First-principles data

DFT-r2SCAN gives the orthorhombic CaNiGa2 (010) surface [Cmcm, No. 63] a r2SCAN molecular adsorption energy of NH3 of -0.82 eV.